Simulation summary

LDA gives B3 BeSe a cell volume of 131.8 Å³, a number of formula units Z of 4 and a volume per atom of 16.48 Å³.

r2SCAN+U predicts that CrWO₄ (Cmmm, #65) has a volume of the unit cell of 128.3 Å³, a number of atoms in the cell of 12 and a volume per atom of 10.69 Å³.

HSEsol predicts that Al₂SeO₆ (P4₂/mnm, #136) has a unit cell volume (Z = 2) of 155.7 Å³.

PBEsol predicts that Sr4Ga6O12Te (I-43m) has a conventional cell volume of 882.1 Å³, a number of formula units Z of 2 and a volume per atom of 19.18 Å³.

PBE+U gives SrEuP2 (P-62m) a conventional cell volume (12 atoms) of 336.1 Å³.

PBE+D3 gives ordered Ba₀.₅Sr₀.₅TiO₃ (Fm-3m, #225) a cell volume V of 494.0 Å³ and a number of atoms in the cell of 40.

HSE06 gives rhombohedral LaCrO₃ (remark: not the ground state) a cell volume V (hexagonal axes) of 351.0 Å³ and a number of atoms in the cell of 30.

r2SCANh predicts that Re₃B (Cmcm, #63) has a unit cell volume (16 atoms) of 195.4 Å³.